Simulation summary

Cu2NaKSe2 in P-3m1, no. 164 by LDA => average volume per atom 20.6 A^3/atom
K3TlSe2O6 in P-3, no. 147 by r2SCAN => ΔHf -1.41 eV atom⁻¹